We ran HSE06 on RbNaMnBr4 (P2_1/m) and found that its sizes of the largest moments within atomic spheres (Mn) is 4.39 μB. We ran r2SCAN on Nb10C7 (C2/m) and found that its unscreened plasma energy of free electrons is 2.39 eV, its least unscreened plasma energy over polarisations is 2.24 eV, its lowest plasmon is 22.63 eV, its sunlight absorbed by an opaque piece is 43 %, its daylight through a 10 nm film is 20 % and its width of hyperbolic range is 0.00 eV. When Sc3ZrPt4 (I4/mmm) is calculated with r2SCAN, the nearest neighbours (Sc–Pt) is 2.85 Å and the nearest neighbours (Zr–Pt) is 2.85 Å. When Hf6SnBi (Pm-3) is calculated with r2SCAN, the unscreened plasma energy of free electrons is 4.05 eV, the plasmonic quality −ε1/ε2 at 633 nm is 0.03, the sunlight absorbed by an opaque piece is 42 %, the daylight through a 10 nm film is 26 % and the mean interband ε2 from 800 to 2500 nm is 35. When Ca5LaIn6 (Cmmm) is calculated with r2SCAN, the mean Bader charge (Ca) is 1.31 e, the mean Bader charge (La) is 1.21 e and the mean Bader charge (In) is -1.29 e. We ran r2SCAN on a dilute Ba dopant in B27 TiSi (remark: it replaces Ti) and found that its heat of solution at saturation is 6.20 eV and its change of volume is 25.9 Å³ per solute atom. We ran r2SCAN with the coupling to phonons on Zr3Mo3GeC5 (R3m) and found that its Sommerfeld coefficient γ in r2SCAN is 32.16 mJ/(mol K²). When Sr2Ir5Ge4 (Fmmm) is calculated with r2SCAN, the resistivity times mean free path along worst axis is 59.0 ×10⁻¹⁶ Ω m². When CuHfSnS4 (Imma) is calculated with r2SCAN, the reflectance (450 nm) is 28 %, the reflectance (550 nm) is 28 %, the reflectance (633 nm) is 35 % and the reflectance (650 nm) is 35 %. When Tm on Ag's site in Ag2GaAlTe4 (I-4) (site 2a at 0 0 0) is calculated with HSE06 (remark: further charges may be stable; 4f levels left out), the transition level above valence band (+2/+1) is 1.26 eV, the transition level below conduction band (+2/+1) is 0.38 eV, the transition level above valence band (+1/0) is 1.55 eV and the transition level below conduction band (+1/0) is 0.09 eV. We ran r2SCAN's bands with HSE06's correction to the gap (with spin-orbit coupling) on RbSn (I4_1/acd) (temperature: 600, carriers: holes, doping: 19) and found that its theoretical band gap with spin-orbit coupling is 1.23 eV. When KHgTe (C2/m) is calculated with PBEsol, the hole mass (harmonic mean over directions) is 0.729 m_e, the shear modulus (Hill average) is 6.80 GPa, the Young's modulus (Hill average) is 18.40 GPa, the Poisson's ratio (Hill average) is 0.353 and the longitudinal speed of sound in a polycrystal is 2.261 km/s.